Computed values

Ba$_2$SrTe$_3$ [No. 71]; r2SCAN+SOC; spin splitting ΔE$_{VB}$ 0.00 meV; spin-splitting parameter α of the valence band 0.00 eV Å; magnitude of the conduction-band spin splitting 0.00 meV; spin-splitting coefficient α for conduction electrons 0.00 eV Å
Pb$_2$HgS$_2$I$_2$ [No. 12]; r2SCAN+SOC; spin splitting ΔE$_{VB}$ 0.00 meV; spin-splitting parameter α of the valence band 0.00 eV Å; magnitude of the conduction-band spin splitting 0.00 meV; spin-splitting coefficient α for conduction electrons 0.00 eV Å
scandium vanadate [No. 13]; r2SCAN+SOC; spin splitting ΔE$_{VB}$ 0.00 meV; spin-splitting parameter α of the valence band 0.00 eV Å; magnitude of the conduction-band spin splitting 0.00 meV; spin-splitting coefficient α for conduction electrons 0.00 eV Å
PHF2 [P212121]; r2SCAN+SOC; spin splitting ΔE$_{VB}$ 0.00 meV; magnitude of the conduction-band spin splitting 0.00 meV
NbHTe$_2$ [No. 160]; r2SCAN+SOC; spin splitting ΔE$_{VB}$ 17 meV; spin-splitting parameter α of the valence band 0.60 eV Å; magnitude of the conduction-band spin splitting 38 meV
Bi$_{14}$O$_{16}$(SeO$_4$)$_5$ [No. 5]; r2SCAN+SOC; spin splitting ΔE$_{VB}$ 3 meV; magnitude of the conduction-band spin splitting 15 meV; spin-splitting coefficient α for conduction electrons 0.15 eV Å
C$_{10}$H$_8$I$_2$N$_2$Pd [No. 15]; r2SCAN+SOC; spin splitting ΔE$_{VB}$ 0.00 meV; spin-splitting parameter α of the valence band 0.00 eV Å; magnitude of the conduction-band spin splitting 0.00 meV; spin-splitting coefficient α for conduction electrons 0.00 eV Å
CsLuZnS3 [Cmcm]; r2SCAN+SOC; spin splitting ΔE$_{VB}$ 0.00 meV; spin-splitting parameter α of the valence band 0.00 eV Å; magnitude of the conduction-band spin splitting 0.00 meV; spin-splitting coefficient α for conduction electrons 0.00 eV Å
TlAgThCl$_6$ [No. 163]; r2SCAN+SOC; spin splitting ΔE$_{VB}$ 0.00 meV; spin-splitting parameter α of the valence band 0.00 eV Å; magnitude of the conduction-band spin splitting 0.00 meV; spin-splitting coefficient α for conduction electrons 0.00 eV Å
Ca2ScNbO6 [P21/c]; r2SCAN+SOC; spin splitting ΔE$_{VB}$ 0.00 meV; spin-splitting parameter α of the valence band 0.00 eV Å; magnitude of the conduction-band spin splitting 0.00 meV; spin-splitting coefficient α for conduction electrons 0.00 eV Å
BNH2F2 [Cmc21]; r2SCAN+SOC; spin splitting ΔE$_{VB}$ 0.00 meV; magnitude of the conduction-band spin splitting 0.00 meV
GaH$_2$P$_3$O$_{10}$ [No. 14]; r2SCAN+SOC; spin splitting ΔE$_{VB}$ 0.00 meV; spin-splitting parameter α of the valence band 0.00 eV Å; magnitude of the conduction-band spin splitting 0.00 meV; spin-splitting coefficient α for conduction electrons 0.00 eV Å
CaCd(OH)$_2$Cl$_2$ [No. 156]; r2SCAN+SOC; spin splitting ΔE$_{VB}$ 18 meV; magnitude of the conduction-band spin splitting 0.00 meV
LiYSiO4 [P21/c]; r2SCAN+SOC; spin splitting ΔE$_{VB}$ 0.00 meV; spin-splitting parameter α of the valence band 0.00 eV Å; magnitude of the conduction-band spin splitting 0.00 meV; spin-splitting coefficient α for conduction electrons 0.00 eV Å
Cd(NH3)2I2 [C2/m]; r2SCAN+SOC; spin splitting ΔE$_{VB}$ 0.00 meV; spin-splitting parameter α of the valence band 0.00 eV Å; magnitude of the conduction-band spin splitting 0.00 meV; spin-splitting coefficient α for conduction electrons 0.00 eV Å
SrSbS$_2$F [No. 129]; r2SCAN+SOC; spin splitting ΔE$_{VB}$ 0.00 meV; spin-splitting parameter α of the valence band 0.00 eV Å; magnitude of the conduction-band spin splitting 0.00 meV; spin-splitting coefficient α for conduction electrons 0.00 eV Å
CsPd$_2$Cl$_5$ [No. 62]; r2SCAN+SOC; spin splitting ΔE$_{VB}$ 0.00 meV; spin-splitting parameter α of the valence band 0.00 eV Å; magnitude of the conduction-band spin splitting 0.00 meV; spin-splitting coefficient α for conduction electrons 0.00 eV Å
CsRb(BF$_4$)$_2$ [No. 166]; r2SCAN+SOC; spin splitting ΔE$_{VB}$ 0.00 meV; spin-splitting parameter α of the valence band 0.00 eV Å; magnitude of the conduction-band spin splitting 0.00 meV; spin-splitting coefficient α for conduction electrons 0.00 eV Å
C$_7$H$_{14}$Cl$_2$N$_4$O$_2$Zn [No. 2]; r2SCAN+SOC; spin splitting ΔE$_{VB}$ 0.00 meV; spin-splitting parameter α of the valence band 0.00 eV Å; magnitude of the conduction-band spin splitting 0.00 meV; spin-splitting coefficient α for conduction electrons 0.00 eV Å
lithium platinate [No. 12]; r2SCAN+SOC; spin splitting ΔE$_{VB}$ 0.00 meV; spin-splitting parameter α of the valence band 0.00 eV Å; magnitude of the conduction-band spin splitting 0.00 meV; spin-splitting coefficient α for conduction electrons 0.00 eV Å
TlYMo$_2$O$_8$ [No. 164]; r2SCAN+SOC; spin splitting ΔE$_{VB}$ 0.00 meV; spin-splitting parameter α of the valence band 0.00 eV Å; magnitude of the conduction-band spin splitting 0.00 meV; spin-splitting coefficient α for conduction electrons 0.00 eV Å
Sr$_2$BiInO$_6$ [No. 201]; r2SCAN+SOC; spin splitting ΔE$_{VB}$ 0.00 meV; spin-splitting parameter α of the valence band 0.00 eV Å; magnitude of the conduction-band spin splitting 0.00 meV; spin-splitting coefficient α for conduction electrons 0.00 eV Å
C$_4$H$_{16}$In$_2$N$_2$S$_7$Sb$_2$ [No. 15]; r2SCAN+SOC; spin splitting ΔE$_{VB}$ 0.00 meV; spin-splitting parameter α of the valence band 0.00 eV Å; magnitude of the conduction-band spin splitting 0.00 meV; spin-splitting coefficient α for conduction electrons 0.00 eV Å
ZrSnCl$_6$ [No. 163]; r2SCAN+SOC; spin splitting ΔE$_{VB}$ 0.00 meV; spin-splitting parameter α of the valence band 0.00 eV Å; magnitude of the conduction-band spin splitting 0.00 meV; spin-splitting coefficient α for conduction electrons 0.00 eV Å